Simulation summary

[r2SCAN meta-GGA] La2Zn4In3Al (P-4m2): ΔE_hull = 44 meV atom⁻¹, cohesive energy Ec = 2.92 eV/atom, density of states at the Fermi energy = 0.31 per eV per atom, band-structure Sommerfeld coefficient γ_band = 7.3 mJ/(mol K²), ρ_calc = 6.84 g cm⁻³
[r2SCAN meta-GGA] Pd2TiIn (Fm-3m): ΔE_hull = 0.0 meV atom⁻¹, cohesive energy Ec = 4.44 eV/atom, density of states at the Fermi energy = 0.84 per eV per atom, band-structure Sommerfeld coefficient γ_band = 7.96 mJ/(mol K²), ρ_calc = 9.51 g cm⁻³
[r2SCAN meta-GGA] Ag7Ga2 (P-31m): ΔE_hull = 31 meV atom⁻¹, cohesive energy Ec = 2.85 eV/atom, density of states at the Fermi energy = 0.29 per eV per atom, band-structure Sommerfeld coefficient γ_band = 6.21 mJ/(mol K²), ρ_calc = 9.67 g cm⁻³
[r2SCAN meta-GGA] bilayer Ruddlesden-Popper Sr3Mo2O7: ΔE_hull = 0.0 meV atom⁻¹, cohesive energy Ec = 5.75 eV/atom, density of states at the Fermi energy = 0.35 per eV per atom, band-structure Sommerfeld coefficient γ_band = 10.0 mJ/(mol K²), ρ_calc = 5.79 g cm⁻³
[r2SCAN meta-GGA] Ca2ZnIn (P4/mmm): ΔE_hull = 30 meV atom⁻¹, cohesive energy Ec = 2.42 eV/atom, density of states at the Fermi energy = 0.51 per eV per atom, band-structure Sommerfeld coefficient γ_band = 4.84 mJ/(mol K²), ρ_calc = 4.11 g cm⁻³
[r2SCAN meta-GGA] Ba3Pb2SbO9 (P-1): ΔE_hull = 0.0 meV atom⁻¹, cohesive energy Ec = 4.75 eV/atom, density of states at the Fermi energy = 0.08 per eV per atom, band-structure Sommerfeld coefficient γ_band = 2.9 mJ/(mol K²), ρ_calc = 7.77 g cm⁻³, DFT+SOC formation energy = -2.053 eV/atom
[r2SCAN meta-GGA] CaYbZn4 (Imm2): ΔE_hull = 4 meV atom⁻¹, cohesive energy Ec = 2.01 eV/atom, density of states at the Fermi energy = 0.63 per eV per atom, band-structure Sommerfeld coefficient γ_band = 8.94 mJ/(mol K²), ρ_calc = 6.54 g cm⁻³, DFT+SOC formation energy = -0.354 eV/atom
[r2SCAN meta-GGA] NaCoPu2O8 (Cmmm): ΔE_hull = 150 meV atom⁻¹, cohesive energy Ec = 5.13 eV/atom, density of states at the Fermi energy = 0.04 per eV per atom, band-structure Sommerfeld coefficient γ_band = 1.1 mJ/(mol K²), ρ_calc = 7.68 g cm⁻³, DFT+SOC formation energy = -2.294 eV/atom
[r2SCAN meta-GGA] CaLa3Zn3 (Cmmm): ΔE_hull = 63 meV atom⁻¹, cohesive energy Ec = 2.84 eV/atom, density of states at the Fermi energy = 0.74 per eV per atom, band-structure Sommerfeld coefficient γ_band = 12.18 mJ/(mol K²), ρ_calc = 5.51 g cm⁻³
[r2SCAN meta-GGA] Fe3Co (Cmmm): ΔE_hull = 4 meV atom⁻¹, cohesive energy Ec = 4.81 eV/atom, density of states at the Fermi energy = 0.38 per eV per atom, band-structure Sommerfeld coefficient γ_band = 3.56 mJ/(mol K²), ρ_calc = 8.20 g cm⁻³
[r2SCAN meta-GGA] CaAg6In6 (Immm): ΔE_hull = 0.0 meV atom⁻¹, cohesive energy Ec = 2.78 eV/atom, density of states at the Fermi energy = 0.33 per eV per atom, band-structure Sommerfeld coefficient γ_band = 10.3 mJ/(mol K²), ρ_calc = 8.34 g cm⁻³
[r2SCAN meta-GGA] Ta4Mo3 (I4/mmm): ΔE_hull = 3 meV atom⁻¹, cohesive energy Ec = 7.14 eV/atom, density of states at the Fermi energy = 0.88 per eV per atom, band-structure Sommerfeld coefficient γ_band = 14.49 mJ/(mol K²), ρ_calc = 14.27 g cm⁻³, DFT+SOC formation energy = -0.188 eV/atom
[r2SCAN meta-GGA] MgRhPdCu (F-43m): ΔE_hull = 91 meV atom⁻¹, cohesive energy Ec = 4.07 eV/atom, density of states at the Fermi energy = 0.80 per eV per atom, band-structure Sommerfeld coefficient γ_band = 7.56 mJ/(mol K²), ρ_calc = 8.86 g cm⁻³
[r2SCAN meta-GGA] CsPtOsO6 (Imma): ΔE_hull = 29 meV atom⁻¹, cohesive energy Ec = 4.61 eV/atom, density of states at the Fermi energy = 0.38 per eV per atom, band-structure Sommerfeld coefficient γ_band = 8.01 mJ/(mol K²), ρ_calc = 7.83 g cm⁻³, DFT+SOC formation energy = -1.123 eV/atom
[r2SCAN meta-GGA] Mg3MnPd4 (P4/mmm): ΔE_hull = 17 meV atom⁻¹, cohesive energy Ec = 3.75 eV/atom, density of states at the Fermi energy = 0.27 per eV per atom, band-structure Sommerfeld coefficient γ_band = 5.20 mJ/(mol K²), ρ_calc = 7.41 g cm⁻³
[r2SCAN meta-GGA] Ti4AlSnN2 (P-6m2): ΔE_hull = 22 meV atom⁻¹, cohesive energy Ec = 5.61 eV/atom, density of states at the Fermi energy = 0.46 per eV per atom, band-structure Sommerfeld coefficient γ_band = 8.64 mJ/(mol K²), ρ_calc = 5.55 g cm⁻³, DFT+SOC formation energy = -1.212 eV/atom
[r2SCAN+rVV10] InSnSe2 (I4mm): ΔE_hull = 86 meV atom⁻¹, cohesive energy Ec = 3.36 eV/atom, density of states at the Fermi energy = 0.29 per eV per atom, band-structure Sommerfeld coefficient γ_band = 2.68 mJ/(mol K²), ρ_calc = 6.32 g cm⁻³, DFT+SOC formation energy = -0.475 eV/atom
[r2SCAN meta-GGA] YFe5B2 (Immm): ΔE_hull = 27 meV atom⁻¹, cohesive energy Ec = 5.19 eV/atom, density of states at the Fermi energy = 0.37 per eV per atom, band-structure Sommerfeld coefficient γ_band = 7.04 mJ/(mol K²), ρ_calc = 6.87 g cm⁻³
[r2SCAN meta-GGA] LiBa2OsN4 (P2_1/m): ΔE_hull = 0.0 meV atom⁻¹, cohesive energy Ec = 4.79 eV/atom, density of states at the Fermi energy = 0.30 per eV per atom, band-structure Sommerfeld coefficient γ_band = 5.68 mJ/(mol K²), ρ_calc = 6.37 g cm⁻³, DFT+SOC formation energy = -0.672 eV/atom
[r2SCAN meta-GGA] Mg3Pd12Bi (P4/mmm): ΔE_hull = 9 meV atom⁻¹, cohesive energy Ec = 3.95 eV/atom, density of states at the Fermi energy = 0.72 per eV per atom, band-structure Sommerfeld coefficient γ_band = 27.2 mJ/(mol K²), ρ_calc = 10.31 g cm⁻³, DFT+SOC formation energy = -0.397 eV/atom
[r2SCAN meta-GGA] DyCu2Si2 (I4/mmm): ΔE_hull = 0.0 meV atom⁻¹, density of states at the Fermi energy = 0.23 per eV per atom, band-structure Sommerfeld coefficient γ_band = 2.70 mJ/(mol K²), ρ_calc = 7.42 g cm⁻³
[r2SCAN meta-GGA] Hf3Pt4Zn2 (C2/m): ΔE_hull = 87 meV atom⁻¹, cohesive energy Ec = 5.90 eV/atom, density of states at the Fermi energy = 0.50 per eV per atom, band-structure Sommerfeld coefficient γ_band = 10.71 mJ/(mol K²), ρ_calc = 15.43 g cm⁻³, DFT+SOC formation energy = -0.913 eV/atom
[r2SCAN+rVV10] Li4Ba3Bi4 (Immm): ΔE_hull = 0.0 meV atom⁻¹, cohesive energy Ec = 3.08 eV/atom, density of states at the Fermi energy = 0.14 per eV per atom, band-structure Sommerfeld coefficient γ_band = 3.5 mJ/(mol K²), ρ_calc = 6.40 g cm⁻³, DFT+SOC formation energy = -0.942 eV/atom
[r2SCAN+rVV10] Sr3Ag2Sb4 (C2/m): ΔE_hull = 94 meV atom⁻¹, cohesive energy Ec = 3.35 eV/atom, density of states at the Fermi energy = 0.06 per eV per atom, band-structure Sommerfeld coefficient γ_band = 1.26 mJ/(mol K²), ρ_calc = 6.13 g cm⁻³, DFT+SOC formation energy = -0.760 eV/atom